DFT results

- Ba2GaSnS5 (#36): r²SCAN+rVV10 DOS at the Fermi level (SOC included) 0.32 per eV per atom
- W0.5Mo0.5Se2/MoSSe heterobilayer: r²SCAN+rVV10 with HSE06 band edges CBM of the top layer relative to the bottom layer -0.0188 eV
- YSb3Te6 (#160): MPB, on r²SCAN+rVV10 with the gap of HSE06 (remark: the shortest wavelength that was tried) shortest wavelength with anomalous dispersion in a waveguide 2009 nm
- YAu2Zn2Ga (#164): DFT (r2SCAN) imaginary part of the dielectric constant due to interband transitions at 0.5 eV 77, imaginary part of the dielectric constant due to interband transitions at 0.75 eV 84, imaginary part of the dielectric constant due to interband transitions at 1 eV 59, imaginary part of the dielectric constant due to interband transitions at 1.25 eV 34, imaginary part of the dielectric constant due to interband transitions at 1.5 eV 22, imaginary part of the dielectric constant due to interband transitions at 2 eV 21
- ordered Ba1.5Sr0.5PbO4 (#38): DFT-PBEsol computed VBM–CBM gap 1.4 eV
- CaAl6 (P4/nbm): DFT (r2SCAN) free-carrier plasma frequency 5.03 eV, √⟨v_F²⟩ 8.06 ×10⁵ m/s, ρ0λ product 16.8 ×10⁻¹⁶ Ω m², ħω_p,min 3.08 eV, plasma frequency along the direction where it is highest 5.76 eV, ρλ product along the best axis 13.1 ×10⁻¹⁶ Ω m²
- (110) cubic Ti2C surface, terminated by TiC (out of Ti2C), with Ti2C and Ti2C beneath: DFT (r2SCAN) E_vac − EF 4.0 eV
- Sc4OsCl4 (C2/c), at 300 K: DFT (r2SCAN) median vg of heat-carrying phonons along the κ_max direction 2.3 km s⁻¹, median relaxation time τ of the heat carriers in the direction of maximum thermal conductivity 6.4 ps
- (100) Sc2SbSe surface (#62), SbSe-terminated, with Sc beneath: DFT (r2SCAN) mean tensile surface stress (τ11 + τ22)/2 0.7 N/m
- Ba6MgZn5 (#65): DFT (r2SCAN) shortest Ba–Zn distance 3.49 angstrom, shortest Ba–Mg distance 3.64 angstrom
- Ga4Bi3As (P-43m): r²SCAN+rVV10 crystal density 7.00 g/cm^3, signed distance to the hull of all other phases (positive above) 47 meV per atom, cohesive energy (E_coh) 2.92 eV atom⁻¹, total density of states (TDOS) at EF 0.03 per eV per atom
- Ca5Cu2 (#15): DFT (r2SCAN) density of states at the Fermi level 0.82 per eV per atom